DFT results

β-NaFeO2-type MgSiN$_2$ | derived from AMSET without the carriers' screening of phonons (r²SCAN's bands fitted to HSE06's, with spin-orbit coupling), and from the phonons' Boltzmann equation (r²SCAN) | maximum p-type thermoelectric figure of merit at 600 K (κ$_L$ scaled from 300 K) 0.0131